DFT results

| Compound | Symmetry | Method | Remark | Result |
|---|---|---|---|---|
| MnFe₂CoNi₂ | P2/m, monoclinic | PET-OMat-S (machine-learned potential) | - | cell volume 70.00 Å³; number of atoms in the cell 6 |
| D022 VNi₃ | - | PBEsol | - | cell volume V (8 atoms) 86.16 Å³; volume per atom 10.77 Å³ |
| RhGa₃P₂ | Cmc2₁, orthorhombic | r²SCAN+rVV10 | - | volume of the conventional unit cell 393.8 Å³; number of formula units Z 4 |
| Mn₂CO | P6̄m2, hexagonal | SevenNet-0 (machine-learned potential) | - | unit cell volume 41.49 Å³; number of atoms in the cell 4; volume per atom 10.37 Å³ |
| MgHgTe2 | I-42d | PBEsol | - | unit cell volume 542.4 Å³; number of atoms in the cell 16 |
| Dy₃Mn₂C₆ | P6₃/m, hexagonal | PBE | - | unit cell volume 281.8 Å³; number of atoms in the cell 22 |
| SmOBr | P4/nmm, tetragonal | PBEsol | - | cell volume 120.7 Å³; number of atoms in the cell 6 |
| TaMo | R-3m | EAM (force field) | - | cell volume (hexagonal axes, 24 atoms) 399.8 Å³ |
| BaRhF₆ | R3̄, rhombohedral | r2SCAN | - | volume of the unit cell (hexagonal axes, 24 atoms) 381.4 Å³; volume per atom 15.89 Å³ |
| Li₉Ag₃Sb₄ | P4̄3m, cubic | r2SCAN | - | unit cell volume 287.2 Å³; number of atoms in the cell 16; volume per atom 17.95 Å³ |
| Pb₃ZrTi₂O₉ | Pmm2, orthorhombic | SevenNet-l3i5 (machine-learned potential) | doubtful: it relaxed to a cell whose proportions differ from the given one's by over 8% | unit cell volume (Z = 1) 217.3 Å³ |
| LiZnF₃ | Cmcm, orthorhombic | PBE | - | cell volume 215.6 Å³; number of atoms in the cell 20 |
| Hf₂NbCN₂ | Imm2, orthorhombic | PBEsol | - | volume of the conventional unit cell 135.8 Å³; number of formula units Z 2 |
| MgHf₂Ga₂ | P4/mbm, tetragonal | r2SCAN | - | cell volume 186.6 Å³; number of atoms in the cell 10 |
| P₄O₆S₄ | I4̄c2, tetragonal | r²SCAN+rVV10 | - | unit cell volume 1062 Å³; number of atoms in the cell 56; volume per atom 18.96 Å³ |
| Sr2TiAlO6 | Fm-3m | LDA | - | volume of the unit cell (Z = 4) 437.3 Å³ |
| MnNi₃Ga₂ | P3̄m1, trigonal | HSEsol | - | conventional cell volume 71.70 Å³; number of atoms in the cell 6 |
| Pa4H15 | I-43d | r2SCAN | - | unit cell volume (Z = 4) 688.6 Å³ |
| Sc₄NiRh₂ | R3̄m, rhombohedral | r2SCAN | - | cell volume V (hexagonal axes, Z = 3) 383.9 Å³ |
| Ca4Zn2N2BiSb | I4/mmm | PBEsol | - | unit cell volume 396.9 Å³; number of atoms in the cell 20 |
| SrCaAl₄Si₄ | P2/m, monoclinic | MACE-MPA-0 (machine-learned potential) | - | cell volume V 218.0 Å³; number of formula units Z 1; volume per atom 21.80 Å³ |
| Mo₂CoNi₂Si₄ | P3m1, trigonal | r2SCAN | - | unit cell volume (9 atoms) 124.6 Å³ |
| Pb3C2Ge | P3m1 | PBE | - | volume of the conventional unit cell (6 atoms) 141.8 Å³ |
| HfZr₅As₈ | I4̄, tetragonal | PET-OMAD-S (machine-learned potential) | - | cell volume V 528.1 Å³; number of formula units Z 2; volume per atom 18.86 Å³ |